Crystal	Space group	Functional	Result
rhombohedral La-Ni-Cu compound La3Ni7Cu2	R-3m	r²SCAN	unit cell volume (hexagonal axes) 551.5 Å³; number of atoms in the cell 36
monoclinic Sc-Zn-Sn-Pb compound Sc6Zn6SnPb2	C2/m	GGA-PBEsol	unit cell volume 570.4 Å³; number of formula units Z 2
rhombohedral ordered GeTe0.75Se0.25	R-3m	r2SCAN+rVV10	unit cell volume (hexagonal axes, 48 atoms) 1314 Å³
monoclinic ZrF4	-	r²SCAN	unit cell volume (60 atoms) 736.2 Å³; volume per atom 12.27 Å³
tetragonal Ag2FeSnSe4 (silver iron tin selenide)	I-42m	r²SCAN	unit cell volume 420.5 Å³; number of formula units Z 2
rhombohedral NaYBi2O6 (sodium yttrium bismuth oxide)	R3	HSE06	unit cell volume (hexagonal axes) 446.2 Å³; number of formula units Z 3
NaSb	P21/c	HSEsol	unit cell volume 464.3 Å³; number of formula units Z 8
monoclinic WO3 (tungsten oxide)	P2_1/c	HISS	unit cell volume 216.5 Å³; number of formula units Z 4
orthorhombic Mg-Pt-Al compound MgPtAl2	Cmcm	r²SCAN	unit cell volume (16 atoms) 274.7 Å³
Na3SbSeS3	R3m	GGA-PBEsol	unit cell volume (hexagonal axes) 559.7 Å³; number of atoms in the cell 24; volume per atom 23.32 Å³
tetragonal Cd2SrBaCs4As4	I-42m	r²SCAN	unit cell volume 892.3 Å³; number of formula units Z 2
NaMn11Ge11O32(CO4)	P1	HSE06	unit cell volume 706.2 Å³; number of formula units Z 1